At the DFT (PBE) level, LaPdGa₆ (space group P4/mmm) shows a unit cell volume of 157.1 Å³, a number of atoms in the cell of 8 and a volume per atom of 19.63 Å³.
According to r2SCAN meta-GGA, K₅BaNbAs₄ (space group Cc) has a unit cell volume of 1524 Å³, a number of formula units Z of 4 and a volume per atom of 34.63 Å³.
According to AM05, FePt (space group Pm-3m) (remark: not the ground state) has a unit cell volume (Z = 1) of 27.38 Å³.
At the r²SCAN+U+rVV10 level, Tl₂AgCuBr₆ (space group P2₁/c) shows a unit cell volume (Z = 2) of 559.0 Å³.
According to r2SCAN meta-GGA, Ba₂Mg₂Au₂SiGe₃ (space group C2) has a unit cell volume of 457.2 Å³ and a number of formula units Z of 2.
At the r2SCAN meta-GGA level, Li5Tl2 (space group R-3m) shows a unit cell volume (hexagonal axes, Z = 3) of 388.7 Å³.
According to r2SCAN meta-GGA, Hf2CuNi3Al2 (space group P-4m2) has a unit cell volume (8 atoms) of 111.9 Å³ and a volume per atom of 13.98 Å³.
At the HSE06 hybrid DFT level, Ca₅Ga₄Ge (space group P4/mmm) shows a unit cell volume of 247.2 Å³ and a number of formula units Z of 1.
At the PBE+D3(BJ) level, SbTaF₈ (space group C2/m) shows a unit cell volume of 300.3 Å³ and a number of atoms in the cell of 20.
At the r2SCAN meta-GGA level, LaSeCl (space group Pnma) shows a unit cell volume (12 atoms) of 305.6 Å³.
At the DFT-LDA level, BaZrP₂ (space group R3̄m) shows a unit cell volume (hexagonal axes) of 280.6 Å³, a number of atoms in the cell of 12 and a volume per atom of 23.38 Å³.
At the PET-MAD-S 1.6 (machine-learned potential) level, V3AlC2 (space group P63/mmc) shows a unit cell volume of 130.5 Å³, a number of formula units Z of 2 and a volume per atom of 10.88 Å³.